Simulation summary

DFT (HSE06) run on Fe2MnLiO4 [No. 1], start: HSE06 finished: Eg (HSE06 starting point for G₀W₀) = 1.20 eV